DFT results

r2SCAN+U+rVV10 gives titanous chloride (TiCl₃) in C2/m an electron mass (along a) of 9.0 m_e, an electron mass (along b) of 15 m_e and an electron mass (normal to the ab plane) of 15 m_e.
r²SCAN gives Ca2NiGa2 in C2/m an absorption of a small sphere in water (400 to 700 nm) of 26 μm²/μm³ and an absorption of a small sphere in water (700 to 1350 nm) of 5.8 μm²/μm³.
r²SCAN predicts that Ti₂RuNiBi₂ in I4̄2d (in the unit cell of Zr₂RuNiBi₂) has an elastic constant C33 of 146.3 GPa, an elastic constant C44 of 35.61 GPa, a Poisson's ratio (Hill average) of 0.296, a longitudinal speed of sound in a polycrystal of 3.916 km/s, a transverse speed of sound in a polycrystal of 2.108 km/s and an elastic Debye temperature of 253.5 K.
GLLB-SC predicts that B₈P₆SbAs in Amm2 has an electron effective mass of 0.31 m_e.
the study of doping limits (r2SCAN, against HSE06's band edges) gives ordered Cd₀.₅Zn₀.₅O in R3̄m a n-type doping limit below the conduction-band bottom of -1.17 eV and a p-type doping limit above the valence-band top of 0.70 eV.
r²SCAN gives Hf₃Fe₂In in P4/mmm a mean Bader charge (Hf) of 1.15 e, a mean Bader charge (Fe) of -1.27 e and a mean Bader charge (In) of -0.90 e.
r²SCAN predicts that Ni2ZrIn in Pmma has a states at the Fermi level of 0.48 per eV per atom.
r²SCAN gives MnAuZn in P6̄2m a shear modulus of 38.3 GPa, a Young's modulus of 103 GPa, a Poisson ratio of 0.34, a density of 11 g/cm³, a hydrostatic bulk modulus of 106 GPa and a universal anisotropy index of 0.22.
PBEsol+U predicts that KCs₄CuO₂Se in P4/mmm (remark: doubtful) has a hole mass (harmonic mean over directions) of 1.697 m_e.
r²SCAN gives Ta₃AlB₄ in Pmmm an elastic constant (C11) of 509 GPa, an elastic constant (C12) of 167 GPa, an elastic constant (C13) of 158 GPa, an elastic constant (C22) of 427 GPa, an elastic constant (C23) of 189 GPa and an elastic constant (C33) of 365 GPa.
r2SCAN+rVV10 predicts that PdTeO₃ in C2/m has an electron density of states mass of 4.4 m_e, an effective density of conduction states at 300 K of 2.3e+20 per cm³, a distance to the next conduction band of 0.10 eV, a hole mass of 1.9 m_e, a hole density of states mass of 5.3 m_e and an effective density of valence states at 300 K of 3.1e+20 per cm³.
r²SCAN predicts that MoMnGa in I4mm has a largest spin moment within a sphere of 3.09 μB.
HSE predicts that YbNi₂As₂ in I4/mmm has a computed band gap of 0.00 eV.
r2SCAN+U gives Fe₇Mo₃O₁₈ in P4₂/mcm (remark: the magnetic order is undecided) a magnetic moment of 0.14 μB/atom.
TM gives Zr3VMo2Ge4 in Amm2 a density of states within about 0.4 eV of the Fermi level of 0.588 states/eV per atom and an energy of mixing from V2MoGe2 and Zr2MoGe2 in the P4/mbm structure of 36.85 meV/atom.
r2SCAN+rVV10 predicts that the bcc Li (110)/cubic TbHg (110) interface has a work of separation of 1.40 J/m², a shortest distance across of 2.73 Å and a contact potential of -0.456 eV.
HSE gives Ta₂W₄Mo in R3̄m (remark: doubtful: it includes the strain energy of another functional's geometry) a formation energy of -0.13 eV/atom.
r²SCAN gives Hf₂Co₃Cu₄ in Fmmm a magnetisation of 0.35 T and a spin polarisation at Fermi level of -5 %.
r²SCAN gives Cs₃Pb₂(CO₃)₃I in C2/m an electron mass (along b) of 0.97 m_e and an electron mass (along c) of 4.7 m_e.
DD-RSH-CAM predicts that a lithium atom occupying a strontium lattice site in SrY₂S₄ in Pnma has a transition level above valence band (+1/-1) of 0.64 eV and a transition level below conduction band (+1/-1) of 2.63 eV.
r2SCAN+U predicts that Ca3Mg2Fe(CO3)6 in P-1 has a rms displacement at 298 K (O, a) of 0.093 Å, a rms displacement at 298 K (O, b) of 0.110 Å and a rms displacement at 298 K (O, c) of 0.098 Å.
r²SCAN predicts that Mg₆NiCu₅ in Immm has a permittivity at 633 nm (ε1) of -16 and a permittivity at 633 nm (ε2) of 21.
MACE-MPA-0 (machine-learned potential) gives Y₂NiMg in P4/mmm a volume of 23.6 Å³/atom.
r²SCAN gives Ca₃Ta₃VN₈ in R3̄m a density of 7.39 g/cm³.